DFT results

formula	symmetry	theory	result
ScHfIn2	#123	DFT (r2SCAN)	ħω_p (intraband, unscreened) 4.20 eV; minimum unscreened plasma energy over polarizations 2.71 eV; lowest-energy plasmon 13.63 eV; fraction of incident sunlight absorbed by an opaque specimen 48 %; luminous transmittance T_lum for a 10 nm thin film 27 %; width of the energy range where the principal components of Re ε differ in sign 0.00 eV
Sm3Tl5	#63	DFT (r2SCAN)	elastic constant C44 19.9 GPa; elastic constant C55 25.1 GPa; elastic constant C66 30.5 GPa